Calculated properties

r²SCAN gives Ba2GdO4 (I4/mmm, tetragonal) a logarithmic derivative of the magnetic moment with respect to volume of 0.24 and an incompressibility K of 86.7 GPa.

HSE gives scheelite-type CaCrO4 a calculated smallest direct band-gap energy Eg,dir of 3.65 eV and a bandgap calculated with spin–orbit coupling (SOC) of 3.58 eV.

r²SCAN gives LiOsF6 (R-3, rhombohedral) (temperature: 300 K) a lattice thermal conductivity along the a axis of 1.6 W/m-K, a phonon thermal conductivity along b of 1.6 W/m-K and a κL,c of 1.9 W/m-K.

r²SCAN gives SrAu6Ge (R-3m, rhombohedral) a zz component of the Sr electric-field-gradient tensor in its principal axis system of -5.61 ×10²¹ V/m², a Sr quadrupolar asymmetry parameter ηQ of 0.00, an abs(CQ) for Sr of 41.4 MHz, a highest ν_NQR(Sr) of 6.90 MHz, a zz component of the Ge electric-field-gradient tensor in its principal axis system of 13.9 ×10²¹ V/m² and a Ge quadrupolar asymmetry parameter ηQ of 0.00.

r2SCAN shifted to the HSE06 gap with spin–orbit coupling gives Cs3Pb2I2Cl5 (I4/mmm, tetragonal) a calculated absorption onset energy minus bandgap of 0.00 eV, a direct absorption onset at α = 10 μm⁻¹ of 3.23 eV, an absorption coefficient at 589 nm from direct transitions of 2.7 per μm and a theoretical maximum power conversion efficiency of a 0.5 μm thick solar cell from direct absorption of 22.1 %.

PBEsol+DMFT gives SrRuO3 (I4/mcm) (at 4.5 GPa) a largest lasting magnetic moment of any d shell in the paramagnetic regime of 1.155 μ_B, a maximum instantaneous local moment of a d shell of 1.825 μ_B and a mass enhancement factor of 2.502.

r2SCAN shifted to the HSE06 gap predicts that EuSi(PO4)2 (C2/m, monoclinic) has a RI (long-wavelength limit) of 1.64, a high-frequency dielectric constant of 2.70, an index of refraction n for 589 nm light of 1.66, a zero-frequency electronic birefringence Δn(0) of 0.028, a birefringence at 589 nm of 0.028 and an Abbe no. of 63.

r²SCAN predicts that CdBeS2 (Pmc2_1, orthorhombic) has a na of 2.254, a refractive index for polarisation parallel to the b-axis of 2.338 and a nc of 2.323.